First-principles data

We ran PBEsol on Hf4BN3 in Pm-3m and found that its cell volume (8 atoms) is 95.06 Å³. When Zr3Co4Si4 in Immm, orthorhombic is calculated with PET-MAD-S 1.6 (machine-learned potential), the cell volume is 307.2 Å³, the number of atoms in the cell is 22 and the volume per atom is 13.96 Å³. We ran MACE-MPA-0 (machine-learned potential) on TiMo3N4 in P2/m and found that its cell volume (Z = 1) is 79.66 Å³ and its volume per atom is 9.958 Å³. We ran PBE+D3(BJ) on Al2NP in P3m1, trigonal and found that its cell volume is 59.29 Å³ and its number of atoms in the cell is 4. We ran PET-OMAD-S (machine-learned potential) on La2SbAs in R-3m, rhombohedral and found that its cell volume (hexagonal axes) is 377.0 Å³ and its number of formula units Z is 3. When Mg2STe in I-42d is calculated with PBEsol, the cell volume is 438.3 Å³ and the number of formula units Z is 4. We ran SevenNet-0 (machine-learned potential) on NaYO2 in P63/mmc and found that its cell volume (8 atoms) is 116.3 Å³. We ran r²SCAN on Pd6Sb2Se in P-62m, hexagonal and found that its cell volume is 153.0 Å³ and its number of atoms in the cell is 9. When PdCuSc2 in Fm-3m, cubic is calculated with AM05, the cell volume is 271.8 Å³ and the number of formula units Z is 4. When MnSnO3 in R32, rhombohedral is calculated with rigid-ion Morse (force field) (remark: not the ground state), the cell volume (hexagonal axes) is 360.0 Å³ and the number of formula units Z is 6. When LiZn2FeTe4 in I-42m is calculated with r²SCAN+rVV10, the cell volume is 455.0 Å³ and the number of atoms in the cell is 16. We ran PET-OMat-S (machine-learned potential) on GaAlN2 in R3m, rhombohedral and found that its cell volume (hexagonal axes) is 134.4 Å³ and its number of formula units Z is 3.